First-principles data

With r2SCAN-L, we obtain for GeSn (No. 156) a unit cell volume (6 atoms) of 176.9 Å³.

With MACE-MPA-0 (machine-learned potential), we obtain for CdGe2Re3 (No. 191) a conventional cell volume of 109.2 Å³ and a number of atoms in the cell of 6.